DFT results

| formula | symmetry | functional | remark | unit-cell volume [Å³] | number of atoms in the cell |
|---|---|---|---|---|---|
| NbTi3 | I4/mmm | PET-OMAD-S (machine-learned potential) | doubtful: it relaxed to a cell whose proportions differ from the given one's by over 8% | 134.0 | 8 |
| CaBe2Sb2 | P-3m1 | WC | - | 108.0 | 5 |